| crystal | space group | functional | remark | result |
|---|---|---|---|---|
| MnHfCl6 | R-3 | r2SCAN+U+rVV10 | - | cell volume V (hexagonal axes) 568.1 Å³; number of formula units Z 3 |
| KScMnCl6 | P312, No. 149 | MACE-MPA-0 (machine-learned potential) | doubtful: it relaxed to a cell whose proportions differ from the given one's by over 8% | conventional cell volume (Z = 1) 279.7 Å³; volume per atom 31.08 Å³ |
| Sr4Sn2Si3Ge | Cm, No. 8 | PET-OMat-S (machine-learned potential) | - | volume of the conventional unit cell (20 atoms) 553.4 Å³ |
| potassium yttrium polyphosphate (KYP4O12) | C2/c, No. 15 | r2SCAN+rVV10 | - | unit cell volume 910.1 Å³; number of atoms in the cell 72 |
| Cu2CoTi3(PO4)6 | P1, No. 1 | r2SCAN+U | - | cell volume V (Z = 1) 434.9 Å³; volume per atom 12.08 Å³ |
| Zr4PtAg | P4/mmm | MACE-MPA-0 (machine-learned potential) | - | unit cell volume 123.7 Å³; number of atoms in the cell 6; volume per atom 20.62 Å³ |
| 1T-palladium diselenide | - | r2SCAN+D3(BJ) | - | unit cell volume (3 atoms) 59.35 Å³ |
| cubic aluminum nitride | F-43m, No. 216 | PET-MAD-S 1.6 (machine-learned potential) | - | unit cell volume 83.48 Å³; number of formula units Z 4 |
| MoCo | P4/mmm, No. 123 | RPBE | - | volume of the unit cell (Z = 3) 81.83 Å³ |
| InGaBi2 | P3m1, No. 156 | r2SCAN | - | cell volume 141.7 Å³; number of formula units Z 1 |
| SrY4In5 | P4/mmm, No. 123 | PBE | - | conventional cell volume (Z = 1) 280.7 Å³ |
| NaSbTe2 | R-3m, No. 166 | r2SCAN | - | volume of the conventional unit cell (hexagonal axes) 381.5 Å³; number of atoms in the cell 12; volume per atom 31.79 Å³ |
| ZnIn11N12 | P31m, No. 157 | r2SCAN | - | unit cell volume (Z = 1) 367.0 Å³; volume per atom 15.29 Å³ |
| MoCrAl2Ge2 | P3112, No. 151 | r2SCAN | - | unit cell volume (18 atoms) 263.5 Å³ |
| LiOH | P63mc | r2SCAN+rVV10 | - | unit cell volume (Z = 2) 52.68 Å³ |
| La5Zn2O2 | Ima2, No. 46 | r2SCAN+rVV10 | - | volume of the unit cell (36 atoms) 935.3 Å³; volume per atom 25.98 Å³ |
| WVSi2C4 | P3m1, No. 156 | SevenNet-0 (machine-learned potential) | - | cell volume V 89.52 Å³; number of formula units Z 1 |
| NbMoAs2 | P21/m, No. 11 | PBE | - | unit cell volume (Z = 2) 138.2 Å³ |
| Fe2NiPd | I4/mmm, No. 139 | r2SCAN | - | cell volume V 99.76 Å³; number of formula units Z 2; volume per atom 12.47 Å³ |
| TiHfGe | P4/nmm, No. 129 | MS0 | - | volume of the conventional unit cell 107.1 Å³; number of atoms in the cell 6; volume per atom 17.86 Å³ |
| NaPt4Be2As2 | P4/mmm, No. 123 | r2SCAN+rVV10 | - | cell volume (Z = 1) 146.8 Å³ |
| HgZn8(OH)Se8Cl | P21/m, No. 11 | HSE06+D3 | - | unit cell volume (Z = 2) 845.6 Å³ |
| GeSi2 | Imma, No. 74 | PBEsol | - | cell volume 250.1 Å³; number of formula units Z 4 |
| MgVOs2C4 | P4mm, No. 99 | PET-OMAD-S (machine-learned potential) | - | volume of the conventional unit cell (8 atoms) 91.46 Å³ |
| C14H10N2 | P21/c, No. 14 | PBEsol+D3 | - | unit-cell volume (Z = 2) 441.4 Å³ |
| c-zirconium(IV) nitride | I-43d, No. 220 | BLYP | - | unit cell volume (Z = 4) 330.7 Å³ |
| La3YPSbBi2 | Pm | r2SCAN+D3(BJ) | - | unit cell volume (Z = 1) 258.1 Å³ |
| antimony selenoiodide (SbSeI) | Pnma, No. 62 | r2SCAN+rVV10 | - | unit cell volume (12 atoms) 384.2 Å³ |
| Fr2K3Cl5 | C2/m | PBEsol | - | unit cell volume 719.7 Å³; number of formula units Z 2; volume per atom 35.98 Å³ |
| Co6Pd | P-3m1, No. 164 | EAM (force field) | - | cell volume V 164.9 Å³; number of atoms in the cell 14; volume per atom 11.78 Å³ |
| ZnSiPAs | P3m1 | PBE+D3 | - | volume of the unit cell 82.30 Å³; number of atoms in the cell 4; volume per atom 20.57 Å³ |
| SrPbZr2O6 | P4/mmm, No. 123 | SevenNet-0 (machine-learned potential) | - | conventional cell volume 148.2 Å³; number of formula units Z 1 |